Simulation summary

## Ca4 Se1 Sr2 Te5 [C2/m]
GGA-PBEsol results
atomic volume: 31.8 Å³/atom

## orthorhombic BaSi2
r2SCAN + SOC results
remark: The undoped crystal's own electrons and holes change the coefficient by 10 μV/K or more up to 10¹⁸ per cm³ at 900 K, and the second set's often at heavier doping and lower temperature too. Those values hang on the gap, and on giving electrons and holes the same relaxation time. r2SCAN usually makes a gap too narrow. HSE06 gives these bands a gap of 1.28 eV
S (undoped, 600 K): -37 μV K⁻¹
S (undoped, 900 K): -107 μV K⁻¹

## In2 O5 Sn1 [Pnma]
HSE06 results
net spin moment: 0.00 μ_B/atom

## trirutile-type LiV2F6
r2SCAN+U results
formation energy per atom: -3.16 eV atom⁻¹

## hexagonal GaN, (Sc_Ga–F_i) defect complex
HSE06 results
remark: Sc_Ga–F_i can rearrange into a lower defect
metastable acceptor level (0/−1) above Ev: 0.51 eV
metastable acceptor level (0/−1) below Ec: 2.69 eV

## Hf2 N3 Y1 [P-3m1], under uniaxial strain of +1% in the [0001] direction
mBEEF results
mean density of states in a window of roughly ±0.2 eV centred on EF: 0.239 states/eV per atom
energy relative to the unstrained structure: 1.395 meV/atom
uniaxial stress σ (positive in tension): 3.809 GPa

## C11H15AgCl2N2O6S [P21]
r2SCAN+rVV10 results
mean Bader basin volume V_Bader of Ag: 21.7 Å3
mean Bader basin volume V_Bader of C: 10.3 Å3
mean Bader basin volume V_Bader of O: 17.6 Å3
mean Bader basin volume V_Bader of N: 14.4 Å3
mean Bader basin volume V_Bader of H: 4.0 Å3
mean Bader basin volume V_Bader of S: 5.1 Å3

## MnFe2Pt9 [P4/mmm]
r²SCAN results
abs(m_spin) on Mn (SOC): 4.09 μ_B
abs(m_spin) on Fe (SOC): 3.57 μ_B
abs(m_spin) on Pt (SOC): 0.38 μ_B
total spin magnetization with SOC: 14.29 μB per formula unit

## Hg1 Se2 Sn1 [R3m]
PET-MAD-S 1.6 (machine-learned potential) results
remark: without LO-TO splitting
highest phonon wavenumber at q = 0 (without LO–TO splitting): 150 cm^-1

## Ga1 S1 [R-3m]
HSE06 results
Nv*K* for holes (HSE06): 3.0
smallest eigenvalue of the HSE06 hole effective mass tensor: 0.21 m₀
largest principal hole effective mass (HSE06): 2.36 m₀
smallest HSE06-calculated vertical energy distance from the hole band to the next band near the VB edge: 1.57 eV
assured valence-band Fermi surface complexity factor Nv*K* from HSE06: 3.0
assured m*_DOS,h (HSE06): 1.09 m₀

## C24H26Cl2CoN4O16 [P-1]
r2SCAN+rVV10 results
convex hull distance ΔE_hull: 508 meV/atom
E_coh per atom: 4.59 eV atom⁻¹
crystallographic density Dx: 1.81 g cm⁻³

## Ag1 Ca2 S4 Y1 [P2/m]
r²SCAN results
ν of the strongest IR band: 215 cm^-1
integrated intensity of the strongest infrared absorption band: 1102 km/mol
total infrared intensity: 3801 km/mol
highest infrared-active longitudinal optical mode frequency: 344 cm^-1

## C24H16CoN10Se2 [P-1]
r2SCAN+rVV10 results
electron density-of-states effective mass: 5.4 m₀
NC (300 K): 3.2e+20 per cm³
separation between the lowest conduction band and the next one of the same spin: 0.39 eV
E_CBM(opposite spin) − E_CBM: 0.45 eV
effective hole mass: 4.9 m₀
hole density-of-states effective mass: 2.9 m₀

## Fe1 Pa2 Th1 [Cmcm]
r²SCAN results
EFG Vzz (Th): -45.9 ×10²¹ V/m²
Th-site field-gradient asymmetry parameter: 0.38
abs(CQ) for Th: 3455 MHz
max. NQR freq. (Th): 1009 MHz
EFG Vzz (Fe): -5.72 ×10²¹ V/m²
Fe-site field-gradient asymmetry parameter: 0.81

## C3 Cr1 La3 [Cmcm]
r²SCAN results
intraband plasma frequency: 2.45 eV
square root of the mean-square Fermi velocity: 3.59 ×10⁵ m/s
product of resistivity and mean free path: 30.5 ×10⁻¹⁶ Ω m²
plasma frequency along the direction where it is lowest: 1.79 eV
largest principal value of ωp: 3.39 eV
ρ0λ along the best axis: 16.6 ×10⁻¹⁶ Ω m²

## TlBa2NpF8 [I-4m2]
r²SCAN results
calculated E_gap: 1.89 eV

## cubic GaSb(100) grown on tetragonal SrS2(001)
r2SCAN+rVV10 with HSE06 band edges results
hole barrier from the film into the substrate: 0.62 eV
electron barrier from the substrate into the film: -1.14 eV

## Co1 Gd1 H2 Sn1 [P63/mmc]
r²SCAN results
Gd local moment: 6.98 μ_B
Co local moment: 0.43 μ_B

## NaIrS2 [P-3m1]
HISS results
atomic volume: 17.8 Å³/atom

## Co1 In2 Ni1 Sn2 [R3m]
PBEsol+DMFT results
largest long-lived d-shell local moment in the paramagnetic state: 0.208 μ_B
largest instantaneous d-shell magnetic moment: 1.359 μ_B
mass enhancement m*/m: 1.273

## Br5 Mn1 Rb2 [I4mm]
r2SCAN+U+rVV10 shifted to the HSE06 gap results
long-wavelength refractive index: 2.19
high-frequency dielectric constant ε∞: 4.79
refractive index at a wavelength of 589 nm: 1.49
Δn (long-wavelength limit): 0.436
double refraction for 589 nm light: 0.093
lowest photon energy with direct absorption coefficient α_dir ≥ 1 μm⁻¹: 1.38 eV

## C1 Zr3 [P63/mmc]
r²SCAN results
formation energy per atom: -0.50 eV atom⁻¹

## Au1 Mg3 Rh2 [Cmmm]
r²SCAN results
remark: metallic, and in good metals electrons carry most of the heat
electronic thermal conductivity LσT at room temperature (Wiedemann–Franz): 150 W m⁻¹ K⁻¹
Pugh's ratio B/G: 1.87
compressional wave velocity: 4.88 km s⁻¹
transverse acoustic velocity: 2.73 km s⁻¹
average sound velocity: 3.04 km s⁻¹
Debye temperature (ΘD): 363 K
κ_min: 0.93 W m⁻¹ K⁻¹

## Cs5GaBr6 [C2/m]
r2SCAN+rVV10 results
effective electron mass at 18° to the a direction: 1.4 m₀
electron effective mass me* along the b direction: 1.9 m₀
electron effective mass at 18° from the normal to the ab plane: 3.9 m₀

## Al2 La1 Pd4 Zn1 [R-3m]
r²SCAN results
number of electrons in occupied 3d states per Zn atom: 10
DOS-weighted average of E − EF over occupied Zn 3d states: -7.71 eV
number of electrons in occupied 3p states per Al atom: 2.3
DOS-weighted average of E − EF over occupied Al 3p states: -3.28 eV

## AlxGa1−xAs (x = 0.5)/GaAs heterojunction (substrate: GaAs(110))
HSE06 + SOC results
electron barrier from the first layer into the second layer: -0.353 eV
hole barrier from the first layer into the second layer: -0.285 eV
calculated energy gap of the first layer: 1.943 eV
calculated energy gap of the second layer: 1.304 eV
lab value: the interface of GaAs with Ga0.5Al0.5As: valence band offset 210 meV (GaAs's edge is the higher, deduced from modulation-doped p-channel heterojunction)

## LiFeSi2O6 [C2/c]
r2SCAN+U results
EFG Vzz (Li): -0.095 ×10²¹ V/m²
Li-site field-gradient asymmetry parameter: 0.06
abs(CQ) for Li: 0.092 MHz
max. NQR freq. (Li): 0.046 MHz
EFG Vzz (Fe): -1.38 ×10²¹ V/m²
Fe-site field-gradient asymmetry parameter: 0.00

## Al2 C1 S1 [P-4m2], N_S, growth conditions most conducive to defect formation
r2SCAN with HSE06 band edges results
remark: further charges may be stable
formation energy for EF in the middle of the band gap: 2.54 eV

## Eu1 Mo1 O4 [I41/a]
r²SCAN results
vibrational free energy at 50 K: 62 meV/atom
vibrational free energy at 100 K: 59 meV/atom
vibrational free energy at 200 K: 47 meV/atom
vibrational free energy at 298 K: 27 meV/atom
vibrational free energy at 600 K: -73 meV/atom
vibrational free energy at 1000 K: -260 meV/atom

## amorphous germanium-arsenic-tellurium-selenium (21 at.% Ge, 18 at.% As, 47 at.% Te and 14 at.% Se)
r2SCAN+rVV10 results
remark: a learned potential made the glass
mass density ρm: 5.11 g cm⁻³

## Fe1 Ga1 S7 Tb3 [P63]
r²SCAN results
bulk modulus B: 67 GPa

## S7 Sc3 Y2 [C2/m]
r²SCAN results
visible light transmission (VLT) through a 10 nm film: 86 %
spectral width of the hyperbolic regime: 0.61 eV
average interband dielectric loss factor ε″ over the 800–2500 nm band: 3.4